Calculated properties

TiVNiSi3 (#38) by BEEF-vdW -> unit cell volume (Z = 2) 156.3 Å³, volume per atom 13.03 Å³
B4O3N2 (#11) by r2SCAN+rVV10 -> cell volume 164.7 Å³, number of atoms in the cell 18, volume per atom 9.150 Å³
MnTiO3 (R3c) by DFT (PBE) (remark: not the ground state) -> volume of the unit cell (hexagonal axes, 30 atoms) 327.9 Å³, volume per atom 10.93 Å³
LaCuAuGe2 (#119) by DFT (PBEsol) -> unit cell volume 190.0 Å³, number of atoms in the cell 10, volume per atom 19.00 Å³
Nd2GaGe2 (#63) by DFT (r2SCAN) -> cell volume V 471.0 Å³, number of formula units Z 4
LaFeGe (#189) by DFT (PBEsol) -> unit cell volume (Z = 3) 186.0 Å³
LiMnF3 (#4) by DFT (r2SCAN) -> cell volume V 467.6 Å³, number of atoms in the cell 40
Ca4BiTeSBr (I-4m2) by rVV10 -> unit cell volume (Z = 2) 479.9 Å³